Computed values

GAM predicts that a ZrAu2Ga(110) slab (Fm-3m, no. 225) (4.6 Å thick film) has a work function of 4.25 eV.
r2SCAN predicts that a Ba3Pt2O7(130) slab (Cc, no. 9) (top layer Ba6O, then 4 O) has a work function of 3.00 eV.
PBEsol predicts that a Rh8In(110) slab (I4/mmm, no. 139) (11.5 Å thick film) has a work function of 5.12 eV.
N12-SX gives a ScInAl(11-20) slab (P-6m2, no. 187) (11.6 Å thick film) a work function of 4.11 eV.
r2SCAN gives a NbVCr(110) slab (Imma, no. 74) (top layer half a plane of VCr, then Nb) a work function of 4.12 eV.
r2SCAN gives a Mn2FeAl3(102) slab (P4/mmm, no. 123) a work function of 4.41 eV.
r2SCAN gives a Sc4GeS2(001) slab (Cmcm, no. 63) (top layer S, then Sc and ScGe) a work function of 4.26 eV.
r2SCAN predicts that the (100) surface of Ca3ZnO (Imma) has a work function of 2.63 eV.
r2SCAN predicts that the (001) surface of Sr2CoZnN (P4/mmm) (ending in CoZn over Sr2N) has a work function of 3.63 eV.
r2SCAN predicts that a PtNiGa(100) slab (C2/m, no. 12) (12.0 Å thick film) has a work function of 4.83 eV.
PBEsol predicts that a Ba2SbSnP(100) slab (P21/m, no. 11) (22.1 Å thick film) (remark: doubtful) has a work function of 2.87 eV.
r2SCAN gives a CaYAgZn(001) slab (P4mm, no. 99) (top layer Ag, then Y) a work function of 4.17 eV.
r2SCAN gives a Sr3Tl5(111) slab (Cmcm, no. 63) (top layer Sr, then Sr and 2 Tl) a work function of 2.95 eV.
r2SCAN gives the (110) surface of Sr5Ag2Zn (I4/mcm) (ending in half a plane of Sr2Zn2 over 2 Sr) a work function of 2.56 eV.
r2SCAN predicts that a MoGa4(100) slab (Im-3m, no. 229) (top layer 4 Ga, then Mo) has a work function of 4.02 eV.
r2SCAN gives a Ba2EuReO6(110) slab (Fm-3m, no. 225) (top layer 2 O, then Ba2EuReO2) a work function of 2.82 eV.